Computed values

Compound & Symmetry & Case & Theory & Upper cut-off frequency enclosing 50% of the integrated spectral thermal conductivity κ(ω) for 100 nm grains [cm⁻¹] & Upper cut-off frequency enclosing 90% of the integrated spectral thermal conductivity κ(ω) for 100 nm grains [cm⁻¹] \\
\hline
Ag$_2$InAlTe$_4$ & I$\bar{4}$ & absolute temperature 300 K & r2SCAN+rVV10 & 27 & 75 \\
NiFeGaO$_4$ & Imma & absolute temperature 300 K & r2SCAN+U & 111 & 275 \\
half-Heusler ScPtSb & F$\bar{4}$3m & absolute temperature 600 K & r²SCAN & 64 & 137 \\
YbMoO$_4$Cl & P$\bar{1}$ & absolute temperature 300 K & r²SCAN & 50 & 201 \\